DFT results

Crystal; Space group; System; Functional; Result
rhombohedral Sr₃YRhO₆; R-3c; Sr 3d level, reference: strontium, in space group 225; r²SCAN; "binding energy from the valence band top 132.22 eV; binding energy shift -1.98 eV; initial state part of the shift -3.50 eV; screening part of the shift 1.52 eV"
hexagonal W₇MoSe₁₆; P-6m2; W 4f level, reference: tungsten, in space group 229; r²SCAN; "binding energy from the valence band top 31.83 eV; binding energy shift 0.43 eV; initial state part of the shift 0.35 eV; screening part of the shift 0.08 eV"
orthorhombic Ca₂PO₃N; Pnma; P 2p level, reference: CoP, in space group 62; r²SCAN; "binding energy from the valence band top 131.18 eV; binding energy shift 1.68 eV; initial state part of the shift -0.72 eV; screening part of the shift 2.40 eV"
cubic Ca₂TiSiO₆; Fm-3m; Ca 2p level, reference: calcium, in space group 225; r²SCAN; "binding energy from the valence band top 345.10 eV; binding energy shift -1.10 eV; initial state part of the shift -3.47 eV; screening part of the shift 2.38 eV"
trirutile Ta₂VO₆; -; V 2p3/2 level; r2SCAN+U; binding energy from the valence band top 514.84 eV
monoclinic palladium selenite; P2₁/m; O 1s level; HSE06; binding energy from the valence band top 528.70 eV
rhombohedral PZT 50/50; R3m; Ti 2p3/2 level; HSE06; binding energy from the valence band top 455.78 eV
monoclinic KHoBeF₆; P2₁/m; K 2p3/2 level; HSE06; binding energy from the valence band top 287.56 eV
orthorhombic MgV₂O₅; Cmcm; O 1s level; HSE06; binding energy from the valence band top 528.16 eV
tetragonal tungsten(VI) oxide; P4/nmm; O 1s level, reference: IrO2, in space group 136; r²SCAN; "binding energy from the valence band top 528.48 eV; binding energy shift -1.52 eV; initial state part of the shift -2.61 eV; screening part of the shift 1.09 eV"
beta-NaFeO2-type magnesium silicon nitride; -; N 1s level, reference: TiN, in space group 225; r²SCAN; "binding energy from the valence band top 395.22 eV; binding energy shift -1.95 eV; initial state part of the shift -3.61 eV; screening part of the shift 1.66 eV"
orthorhombic AsPO₄; Pnma; As 3d5/2 level; HSE06; binding energy from the valence band top 41.64 eV